Computed values

At the r2SCAN+rVV10 with HSE06 band edges level, SrHBr (001) deposited on Rb₂S₅ (001) shows a valence offset (film less substrate) of -1.26 eV and a conduction offset (film less substrate) of 0.755 eV. At the r2SCAN+rVV10 with HSE06 band edges level, Ga₂AsP (112) [zincblende (110)] deposited on Si (110), lattice match 2 (remark: not checked against measurements) shows a valence offset (film less substrate) of -0.02 eV and a conduction offset (film less substrate) of 0.62 eV. At the r2SCAN+rVV10 with HSE06 band edges level, BaB₂O₄ (112̄0) deposited on SrCl₂ (111) shows a valence offset (film less substrate) of -0.40 eV and a conduction offset (film less substrate) of -0.32 eV. At the r2SCAN+rVV10 with HSE06 band edges level, AgInO₂ (011̄2) deposited on SnO₂ (110), lattice match 2 shows a valence offset (film less substrate) of 1.83 eV and a conduction offset (film less substrate) of 0.590 eV. According to r2SCAN+rVV10 with HSE06 band edges, I-42d MgSiAs2(101) on R-3m KPrS2(10-14) (remark: 4f levels left out) has a valence offset (film less substrate) of 1.44 eV and a conduction offset (film less substrate) of 0.12 eV. At the r2SCAN+rVV10 with HSE06 band edges level, PtS₂ (0001) deposited on cubic HfO₂ (111), lattice match 2 shows a valence offset (film less substrate) of 1.99 eV and a conduction offset (film less substrate) of -2.24 eV. At the r2SCAN+rVV10 with HSE06 band edges level, monoclinic Al₂O₃ (100) deposited on CuInTe₂ (001) shows a valence offset (film less substrate) of -2.40 eV and a conduction offset (film less substrate) of 3.41 eV. At the r2SCAN+rVV10 with HSE06 band edges level, AlInAs₂ (100) [zincblende (110)] deposited on InP (110) (remark: not checked against measurements) shows a valence offset (film less substrate) of 0.26 eV and a conduction offset (film less substrate) of 0.27 eV.